r²SCAN+rVV10 predicts that GeSiSe3 in C2/m (at 300 K) has a median speed (heat carriers along the worst direction) of 1.1 km/s and a median lifetime (heat carriers along the worst direction) of 29 ps.

r²SCAN+rVV10 predicts that beta-GeS<sub>2</sub> in P2<sub>1</sub>/c, monoclinic (temperature: 300 K) has a median speed (heat carriers along the worst direction) of 1.2 km/s and a median lifetime (heat carriers along the worst direction) of 20 ps.